According to DFT-LDA, NbCl5 (P63/mmc) has a cell volume of 338.1 Å³, a number of formula units Z of 2 and a volume per atom of 28.18 Å³. At the r²SCAN level, Cs2LiYP2 (P-4m2) shows a unit-cell volume of 185.8 Å³ and a number of formula units Z of 1. According to HSE, tetragonal AlBa₆GaO₁₀ (I4̄2m) has a conventional cell volume (36 atoms) of 611.8 Å³. According to rev-vdW-DF2, tetragonal Lu₄S₂SiSn (I4̄m2) has a volume of the unit cell of 358.6 Å³, a number of formula units Z of 2 and a volume per atom of 22.41 Å³. According to GGA-PBE, Li2O (Pn-3m) has a cell volume V of 75.13 Å³ and a number of formula units Z of 2. At the PET-OMat-S+D3(BJ) (machine-learned potential) level, rhombohedral CuRb₅Sb₂ (R3̄m) shows a conventional cell volume (hexagonal axes, Z = 3) of 928.5 Å³ and a volume per atom of 38.69 Å³. At the GFN1-xTB (tight binding) level, rhombohedral Ag (R3̄m) shows a conventional cell volume (hexagonal axes, 9 atoms) of 170.2 Å³. At the r2SCAN+rVV10 level, rhombohedral Ba₃LiS₆U (R3̄c) shows a conventional cell volume (hexagonal axes) of 1792 Å³ and a number of atoms in the cell of 66. According to PET-MAD-S 1.6 (machine-learned potential), tetragonal CuPtZr₄ (I422) has a volume of the unit cell (12 atoms) of 237.2 Å³. At the r2SCAN-L level, orthorhombic Ti₅W (Cmmm) shows a volume of the conventional unit cell of 204.1 Å³ and a number of atoms in the cell of 12. At the optB86b-vdW level, GaTeCl (Pnnm) shows a unit cell volume (12 atoms) of 345.7 Å³. At the SevenNet-l3i5 (machine-learned potential) level, hexagonal Ni₂YZn₃ (P6/mmm) shows a unit cell volume of 94.39 Å³ and a number of atoms in the cell of 6. At the r²SCAN level, tetragonal Fe₂Hf₃ (P4/mmm) shows a unit cell volume of 168.4 Å³, a number of atoms in the cell of 10 and a volume per atom of 16.84 Å³. According to GGA-PBEsol, orthorhombic SSe₂Zn₃ (Immm) has a volume of the unit cell (Z = 2) of 209.4 Å³. At the GGA-PBEsol level, TiNbO4 (Cmmm) shows a unit cell volume of 132.2 Å³ and a number of atoms in the cell of 12. At the GGA-PBEsol level, orthorhombic GeO₄Ti (Cmmm) shows a volume of the unit cell (12 atoms) of 119.7 Å³. According to r2SCAN+rVV10, monoclinic C₁₄H₁₂N₂NiO₂ (P2₁/c) has a conventional cell volume of 568.5 Å³ and a number of atoms in the cell of 62. According to GGA-PBEsol, trigonal C₆N₆Na₂Pt (P3̄1m) has a unit cell volume of 256.3 Å³ and a number of atoms in the cell of 15. According to MACE-MPA-0 (machine-learned potential), tetragonal Al₅Cu₂Ru₃ (P4/mmm) has a unit cell volume (Z = 1) of 134.6 Å³. At the PET-OMat-S (machine-learned potential) level, rhombohedral GaIn₂P₃ (R3) shows a conventional cell volume (hexagonal axes, 36 atoms) of 882.1 Å³ and a volume per atom of 24.50 Å³. At the r2SCAN+rVV10 level, rhombohedral AsTe₃Tl₃ (R3m) shows a conventional cell volume (hexagonal axes, 21 atoms) of 709.8 Å³. According to optB88-vdW, D023 Al₃Ti has a cell volume V (Z = 4) of 252.9 Å³. At the AM05 level, hexagonal CuLaO₂ (P6₃/mmc) shows a cell volume (Z = 2) of 142.8 Å³. According to PET-OMat-S (machine-learned potential), Pb3SnRu2O9 (P4/mmm) has a unit cell volume of 197.5 Å³ and a number of atoms in the cell of 15.